a learned potential, harmonic, on a structure that the potential relaxed and DFT didn't predicts that SrCaNi2P2 [#194] has a first phononic band gap edge ratio from a machine-learned interatomic potential (upper/lower, 1 when there is no gap) of 1.29, a zero-point energy from a machine-learned potential of 35.9 meV per atom and a S_vib (298 K, MLIP) of 180.6 J/(mol K).